r2SCAN predicts that the (100) surface plane of tetragonal NaLi₂AgI₄ (I4̄2m, tetragonal) (9.9 Å film) has a computed lowest direct band-gap energy E_dir of 3.088 eV.